{"compound": "C18H14N2O4S", "space_group": "P-1, No. 2", "method": "r²SCAN+rVV10", "energy above the ground-state hull [meV atom⁻¹]": 212, "cohesion energy [eV/atom]": 5.22, "D_calc [g cm⁻³]": 1.54}